DFT results

Compound; Symmetry; Functional; Remark; Result
SrLa₂; #139; vdW-DF3-opt2; -; "unit cell volume 240.5 Å³; number of atoms in the cell 6; volume per atom 40.09 Å³"
AlB2-type MnB₂; -; r2SCAN; -; "unit cell volume 23.62 Å³; number of atoms in the cell 3"
3C-Ag; -; HSE06; -; "unit cell volume (4 atoms) 70.91 Å³; volume per atom 17.73 Å³"
LaRuCoB2; I-4m2; PBEsol; -; unit cell volume (10 atoms) 141.5 Å³
NiSc₂SnO₆; #187; rigid-ion Morse (force field); doubtful: it relaxed to a cell whose proportions differ from the given one's by over 8%; "unit cell volume 123.5 Å³; number of formula units Z 1; volume per atom 12.35 Å³"
MoPt; #51; PET-OMAD-S (machine-learned potential); -; "unit cell volume (Z = 2) 59.43 Å³; volume per atom 14.86 Å³"
NbN; #225; PBEsol; -; "unit cell volume 83.91 Å³; number of formula units Z 4; volume per atom 10.49 Å³"
Sc₂SnTe₄; #166; vdW-DF3-opt2; -; "unit cell volume (hexagonal axes) 636.9 Å³; number of formula units Z 3"
CrTiN₂; #123; PET-OMat-S (machine-learned potential); -; "unit cell volume (4 atoms) 36.96 Å³; volume per atom 9.241 Å³"
Ga₆AlAsSb₆; #44; PBEsol; -; "unit cell volume 775.0 Å³; number of atoms in the cell 28"
ErHg₂; #191; r2SCAN; -; "unit cell volume 69.42 Å³; number of formula units Z 1; volume per atom 23.14 Å³"
spinel LiTi₂S₄; -; r2SCAN; doubtful; unit cell volume (Z = 8) 1044 Å³
CsCdBr₃; #194; PBEsol; -; "unit cell volume 337.0 Å³; number of atoms in the cell 10"
Y₃CuAl₅; #189; r²SCAN+D3(BJ)-ATM; -; unit cell volume (Z = 1) 180.2 Å³
NiS₂O₆F₂; #147; r²SCAN+U+rVV10; -; "unit cell volume (11 atoms) 138.4 Å³; volume per atom 12.58 Å³"
Cd₆Se₄TeS; #8; Stillinger-Weber (force field); -; unit cell volume (24 atoms) 675.6 Å³